{"formula": "MgNaAs", "sg": "P4/nmm, No. 129", "xc": "the relaxation of a second structure type (r²SCAN)", "DFT bandgap difference (half-Heusler minus original structure) [eV]": -0.13, "volumetric change ΔV/V on adopting the C1_b (half-Heusler) structure [%]": -0.2}